DFT results

Calculations on Na2PbI4 (I4/mmm) with r²SCAN+rVV10 yield a volume of the unit cell (Z = 2) of 525.1 Å³ and a volume per atom of 37.51 Å³. With r2SCAN, we obtain for ReTaSi4 (P4/mmm) a volume of the unit cell (Z = 1) of 81.78 Å³. Calculations on Nb4TeS7 (P3m1) with rev-vdW-DF2 yield a volume of the unit cell of 240.6 Å³, a number of formula units Z of 1 and a volume per atom of 20.05 Å³. With MACE-MPA-0 (machine-learned potential), we obtain for Cr3Ag2S6Te (P-62m) a volume of the unit cell of 211.5 Å³ and a number of formula units Z of 1. Calculations on LiReO4 (Cmcm) with r2SCAN yield a volume of the unit cell of 319.0 Å³, a number of formula units Z of 4 and a volume per atom of 13.29 Å³. With PBEsol, we obtain for 1T-palladium diselenide (P-3m1) a volume of the unit cell (Z = 1) of 57.55 Å³. Calculations on YClI2 (C2/m) with LDA yield a volume of the unit cell of 592.5 Å³ and a number of formula units Z of 4. Calculations on KTl3O2F4 (Pmc21) with PBE yield a volume of the unit cell of 358.4 Å³ and a number of formula units Z of 2. Calculations on carbon dioxide (P4_32_12) with PET-OMAD-S (machine-learned potential) yield a volume of the unit cell of 90.34 Å³ and a number of atoms in the cell of 12. Calculations on ZnMg2Sb2 (Ibam) with PBEsol yield a volume of the unit cell (Z = 4) of 466.8 Å³. With r²SCAN+U, we obtain for PbMo3B4O12 (C2) a volume of the unit cell (40 atoms) of 449.2 Å³ and a volume per atom of 11.23 Å³. With r2SCAN, we obtain for ordered In1.5Al0.5O3 (R3) a volume of the unit cell (hexagonal axes, 30 atoms) of 345.6 Å³ and a volume per atom of 11.52 Å³. Calculations on thulium disilicate (C2/m) with HSE06 yield a volume of the unit cell (22 atoms) of 277.0 Å³. With AM05, we obtain for MoCs4S4 (P-43m) a volume of the unit cell of 342.6 Å³ and a number of atoms in the cell of 9. With PBEsol, we obtain for HgZnSSe (Pmm2) a volume of the unit cell of 95.14 Å³ and a number of formula units Z of 1. With HSE06, we obtain for tungsten digermanide (I4/mmm) a volume of the unit cell (Z = 2) of 89.65 Å³. With r²SCAN+SOC, we obtain for RuTa5 (P4/mmm) a volume of the unit cell (6 atoms) of 103.1 Å³. With MEAM (force field), we obtain for PdCo (P-3m1) a volume of the unit cell (Z = 2) of 52.16 Å³. Calculations on Al2Mg3O3N2 (R3m) with HSE06+D3 yield a volume of the unit cell (hexagonal axes) of 287.1 Å³, a number of atoms in the cell of 30 and a volume per atom of 9.570 Å³. With PBEsol, we obtain for ordered Cu2Si0.5Ge0.5Se3 (Cm) a volume of the unit cell of 497.9 Å³ and a number of atoms in the cell of 24. With rVV10, we obtain for 1T-tantalum diselenide a volume of the unit cell (3 atoms) of 68.26 Å³. With HSE06, we obtain for Nb6Mg3O11 (P-3m1) a volume of the unit cell (Z = 1) of 234.2 Å³. Calculations on MoSnN2S (P3m1) with r2SCAN yield a volume of the unit cell (Z = 1) of 77.75 Å³ and a volume per atom of 15.55 Å³. With PET-OMat-S (machine-learned potential), we obtain for zinc-blende gallium bismuthide a volume of the unit cell (8 atoms) of 271.1 Å³ and a volume per atom of 33.88 Å³.